DFT results

When Ba3Fe2O7 (Cmce) is calculated with hybrid DFT (HSE06), the magnetic moment is 0.00 μB per formula unit.
We ran DFT (r2SCAN) on cubic MnAu2Ga (Fm-3m, No. 225) (remark: another spin order may be lower) and found that its total spin moment is 4.28 μB per formula unit.
We ran r2SCAN+rVV10 on tetragonal K4SeBr2 (I41/amd, No. 141) and found that its total spin moment is 0.00 μB/formula unit.
When monoclinic Ni4TlPb4Bi8 (Pm, No. 6) is calculated with DFT (r2SCAN), the net magnetic moment is 0.00 μB/formula unit.
When FeAlGe (I4mm) is calculated with hybrid DFT (HSE06) (remark: other calculations of this phase find no net moment), the total magnetic moment is 1.00 μB/formula unit.
When Heusler Ni2NbSn is calculated with r2SCAN+rVV10, the total magnetization per formula unit is 0.00 μB.
When Ba2CuH4Cl (Ama2) is calculated with DFT (r2SCAN), the net magnetic moment is 0.00 μB/formula unit.
We ran r2SCAN+rVV10 on monoclinic MgSnO2(OH)2 (P21/c, No. 14) and found that its magnetic moment is 0.00 μB/formula unit.
When monoclinic Pd7B4 (C2/c, No. 15) is calculated with DFT (r2SCAN), the magnetic moment is 0.00 μB per formula unit.
When cubic K2LiScH6 (Fm-3m, No. 225) is calculated with DFT (r2SCAN), the net magnetic moment is 0.00 μB per formula unit.
When Al(OH)3 (P1) is calculated with r2SCAN+rVV10, the net magnetic moment is 0.00 μB/formula unit.
When orthorhombic Sc3Co2PdAg3Zn3 (Imm2, No. 44) is calculated with hybrid DFT (HSE06) (remark: another spin order may be lower), the total magnetization is 3.05 μB per formula unit.
When Hf3Ga2 (P4/mbm) is calculated with DFT (PBEsol), the total magnetization is 0.00 μB per formula unit.
When tetragonal TlLaF4 (I41/amd, No. 141) is calculated with r2SCAN+rVV10, the total spin moment is 0.00 μB per formula unit.
We ran DFT (r2SCAN) on monoclinic Fr5OsO6 (C2/m, No. 12) and found that its net magnetic moment is 1.00 μB/formula unit.
We ran r2SCAN+D4 on rhombohedral BiSbTe2Se (R-3m, No. 166) and found that its magnetic moment per formula unit is 0.00 μB.